First-principles data

Task: estimate the r2SCAN meta-GGA result for the Pd-Pt-In compound Pd₂Pt₃In₂ (C2/m).
Answer: cell volume 229.9 Å³ and number of formula units Z 2

Task: estimate the r2SCAN meta-GGA result for dizirconium silicide (P6̄2m).
Answer: cell volume 178.5 Å³, number of atoms in the cell 9 and volume per atom 19.83 Å³

Task: estimate the r2SCAN+rVV10 result for Rb₄Ce₃S₈ (rubidium cerium sulfide) (R3̄m).
Answer: cell volume (hexagonal axes, Z = 3) 1476 Å³

Q: What does r2SCAN meta-GGA give for cubic niobium nitride?
A: The cell volume is 85.53 Å³ and the number of atoms in the cell is 8.

Q: What does DFT-LDA give for pyrite-type SnO2 (Pa-3)?
A: The cell volume (12 atoms) is 129.0 Å³.

Task: estimate the Stillinger-Weber (force field) result for ordered HgSe₀.₂₅Te₀.₇₅ (P3m1).
Answer: cell volume (8 atoms) 258.0 Å³

Q: What does PET-OMat-S+D3(BJ) (machine-learned potential) give for ordered GaP₀.₅As₀.₅ (P3m1)?
A: The cell volume is 86.12 Å³ and the number of atoms in the cell is 4.

Q: What does MACE-MPA-0 (machine-learned potential) give for wolframite-type gallium tantalate?
A: The cell volume (Z = 2) is 131.9 Å³.

Task: estimate the HSE06 hybrid DFT result for Nd₆C₃F₂ (C2/m).
Answer: cell volume (Z = 2) 450.6 Å³

Task: estimate the r2SCAN+rVV10 result for delafossite CuAlO2 (R-3m).
Answer: cell volume (hexagonal axes, Z = 3) 117.8 Å³

Task: estimate the r2SCAN+rVV10 result for SnRbCsSe₂S (C2/m).
Answer: cell volume 871.9 Å³, number of atoms in the cell 24 and volume per atom 36.33 Å³

Task: estimate the r2SCAN meta-GGA result for wurtzite-derived Zn₂PN₃.
Answer: cell volume 251.3 Å³ and number of atoms in the cell 24